First-principles data

[r²SCAN] D03 triiron silicide, partner: Zn(0001): work of adhesion to Zn(0001) by r2SCAN = 2.11 J/m², wetting ratio with Zn(0001) by r2SCAN = 2.71, energy of the interface with Zn(0001) by r2SCAN = 0.42 J/m²
[r²SCAN] CuAgNaF6 (P42nm): energy above hull = 21 meV/atom, cohesive energy = 3.32 eV/atom, density = 4.44 g/cm³
[rVV10] AlBi3Te6 (R3m): lowest optical phonon at the zone centre (negative if imaginary) = 17.99 cm⁻¹
[r²SCAN] NiGa4 (Im-3m): plasma frequency = 8.27 eV, rms Fermi velocity = 10.1 ×10⁵ m/s, resistivity times mean free path = 7.51 ×10⁻¹⁶ Ω m²
[r²SCAN] SnGaCuSe4 (I-4): density = 5.36 g/cm³, energy above competing phases = 7 meV/atom, cohesive energy = 3.38 eV/atom; vs measured: SnGaCuSe4 (tetragonal): density 5.49 g/cm³ (experimental)
[r2SCAN+rVV10] Zr2Na3KSe6 (C2/m): distance to the next valence band = 0.03 eV
[HSE] NbCu3Te3Se (R3m): electronic permittivity = 7.94, refractive index = 2.82, birefringence = 0.112, reflectance below the gap = 0.227, electronic polarisability = 33.1 Å³ per formula unit
[r²SCAN] Cs2Sr2(CO3)3 (I213): highest mode slope = 12.7 cm-1/GPa, highest mode Gruneisen parameter = 0.38, least Gruneisen parameter of modes from 50 cm-1 = 0.01, bulk modulus = 45 GPa
[HSE] Ni2TaTi3 (Fmm2), lattice fixed to that of Zr3TaNi2: density of states within about 0.2 eV of the Fermi level = 0.815 states/eV per atom
[DFT-LDA] In3CuCa3Si2 (P-62m), (10-10) facet, d_slab = 6.2 Å: density of states within about 0.2 eV of the Fermi level = 0.877 states/eV per atom
[r²SCAN] MgZn6Ga2 (Immm): absorption of a small sphere in water (400 to 700 nm) = 5.1 μm²/μm³, absorption of a small sphere in water (700 to 1350 nm) = 1.3 μm²/μm³
[HSE] AlGaZnS2O2 (C2), ε_biax = +1% in the (001) plane: calculated band gap = 2.50 eV
[r2SCAN+rVV10] Nb6YCl18 (R-3): mean Bader charge (Y) = 2.19 e, mean Bader charge (Nb) = 1.46 e, mean Bader charge (Cl) = -0.61 e
[r2SCAN with HSE06 band edges] In2Ra2O5 (Ima2), interstitial radium (remark: further charges may be stable): transition level above valence band (+2/+1) = 1.83 eV, transition level below conduction band (+2/+1) = 0.06 eV, transition level above valence band (+1/0) = 1.87 eV, transition level below conduction band (+1/0) = 0.01 eV
[r²SCAN] TiZrBa2O6 (Fm-3m), neutral barium monovacancy, under barium-rich conditions: formation energy = 9.53 eV
[r²SCAN] Tutton salt K2Zn(SeO4)2·6H2O: depth of the self-trapped electron's level = 3.94 eV, electron self-trapping energy = 1.39 eV
[r²SCAN] In3Pd4Sc2 (P-3m1): colour CIELAB (L*) = 71, colour CIELAB (a*) = 6, colour CIELAB (b*) = 3, colour CIELAB (C*) = 6
[r²SCAN] NiVSi (Pnma), (210) facet, terminated by Si over V: tensile surface stress averaged over directions = 2.0 N/m
[r2SCAN+rVV10] NpZn2CsCl8 (R-3): energy above hull = 51 meV/atom, cohesive energy = 3.56 eV/atom, density = 3.91 g/cm³, formation energy with spin-orbit coupling = -1.909 eV/atom
[r2SCAN+rVV10] PbBi2Se4 in bilayer form (remark: this method failed a lab check: work of separation): work of separation = 0.297 J/m²
[HSE] In2NiRh (P4/mmm): calculated band gap = 0.00 eV
[r²SCAN] Zn3BeS4 (P-43m), at 300 K: lattice thermal conductivity = 18 W/(m K), isotopically pure lattice thermal conductivity = 19 W/(m K), lattice thermal conductivity in 100 nm grains = 7.2 W/(m K), lattice thermal diffusivity = 9.1 mm²/s, isochoric heat capacity = 1.97 MJ/(m³ K), heat capacity weighted anharmonic linewidth percent of frequency = 0.83
[r2SCAN+rVV10 shifted to the HSE06 gap] CeLaRb2S4 (P2/m): onset of direct absorption at 1 per μm = 3.12 eV, calculated onset above band gap = 0.09 eV, onset of direct absorption at 10 per μm = 5.38 eV, direct absorption at 589 nm = 0.00 per μm, efficiency of an ideal solar cell 0.5 μm thick by direct absorption = 2.5 %
[r²SCAN] Al4InRh5 (P4/mmm) (remark: metallic, and in good metals electrons carry most of the heat): electronic thermal conductivity by Wiedemann Franz at 300 K = 110 W/(m K), bulk over shear modulus = 1.96, longitudinal sound speed = 6.20 km/s, transverse sound speed = 3.42 km/s, mean sound speed = 3.81 km/s, Debye temperature = 472 K, minimum lattice thermal conductivity = 1.3 W/(m K)